Simulation summary

According to OFR2, TlRbLa2O4 (P-6m2) has a unit cell volume (8 atoms) of 151.7 Å³. According to PET-OMAD-S (machine-learned potential), Li3PS4 (I-42m) has a unit cell volume (Z = 2) of 305.6 Å³.